Computed values

According to r2SCAN, Ti4O5 (I4/m) has a unit cell volume (18 atoms) of 180.2 Å³ and a volume per atom of 10.01 Å³.

At the r2SCAN level, CaMgFeTe3 (P-1) shows a unit cell volume of 1870 Å³ and a number of atoms in the cell of 60.

At the PBEsol level, Lu6PS4 (Cmcm) shows a unit cell volume of 859.6 Å³ and a number of formula units Z of 4.

At the PBE level, Li4In2PbSn (R-3m) shows a cell volume (hexagonal axes, Z = 3) of 492.2 Å³ and a volume per atom of 20.51 Å³.

According to r2SCAN, MgNi2Ga (P4/mmm) has a unit cell volume (4 atoms) of 50.31 Å³.

At the r2SCAN level, KMgScH6 (P-6m2) shows a cell volume V (Z = 1) of 91.73 Å³.

At the r2SCAN level, RbCu2PaS4 (C2/m) shows a volume of the unit cell (Z = 2) of 388.6 Å³.

At the LDA+U level, EuSc2O4I (P4/mmm) shows a unit cell volume of 124.1 Å³ and a number of formula units Z of 1.

According to r2SCAN, CaZrAl4 (R-3m) has a volume of the conventional unit cell (hexagonal axes, Z = 6) of 689.8 Å³.

At the r2SCAN level, Y3GaN2 (P6_3/mmc) shows a unit-cell volume (12 atoms) of 216.5 Å³.

At the r2SCAN level, GeSi5N8 (Pm) shows a conventional cell volume (14 atoms) of 149.8 Å³ and a volume per atom of 10.70 Å³.

According to PBEsol, M-niobium(V) oxide (I4/mmm) has a conventional cell volume of 1580 Å³ and a number of atoms in the cell of 112.

At the r2SCAN level, Zr2N2Po (P4_2/nmc) shows a conventional cell volume (10 atoms) of 203.1 Å³.

According to PBEsol, Ti5C2N3 (I4/mmm) has a unit cell volume of 190.3 Å³ and a number of atoms in the cell of 20.

According to AM05, SnSi2GeO8 (P1) has a cell volume of 197.2 Å³ and a number of formula units Z of 1.

According to r2SCAN, Cu2AlBS4 (Fmm2) has a unit cell volume (Z = 4) of 515.3 Å³.